compound	symmetry	method	cell volume V [Å³]	number of formula units Z
C2H6Mg	P21/c	rVV10	307.6	4